* CaTiSiO5 (C2/c): vdW-DF2 bulk modulus 121 GPa [lab value: bulk modulus 131.4 GPa (titanite structure, A2/a, isothermal, high-pressure phase, fit to data above 3.6 GPa, K' fixed at 4, high-pressure X-ray diffraction)]
* orthorhombic In4TeS (Amm2): DFT (PBEsol) formation energy -0.21 eV/atom
* trigonal CsNaNpF6 (P-31c): r2SCAN+U energy above hull 47 meV/atom, density 4.18 g/cm³
* Cs2Rb3KI6 (C2/m): r2SCAN+rVV10 highest phonon frequency 111 cm-1, highest longitudinal phonon frequency at gamma 111 cm-1, mean phonon frequency 60 cm-1, Debye temperature of the mean phonon frequency 115 K, widest phonon gap 0 cm-1, zero point energy 11.2 meV/atom
* rhombohedral CdZnGa4O8 (R3m): N12-SX calculated band gap 2.84 eV
* Zn2Zr3O8 (P63mc): DFT (r2SCAN) shear modulus 34 GPa, Young's modulus 95 GPa
* rhombohedral BaSrNF (R3m), hole carriers: HSE06 + spin-orbit coupling (remark: The holes are so heavy that they may hop rather than move in bands, which the calculation assumes) Seebeck coefficient at 900 K (doping 1e+18 per cm³) 915 μV/K, Seebeck coefficient at 900 K (doping 1e+19 per cm³) 717 μV/K, Seebeck coefficient at 900 K (doping 1e+20 per cm³) 519 μV/K, Seebeck coefficient at 900 K (doping 1e+21 per cm³) 320 μV/K
* KPtH2Cl8 (P-1): r2SCAN+rVV10 electron mass (at 17° from a) 9.7 m_e, electron mass (at 18° from the normal to the ac plane) 22 m_e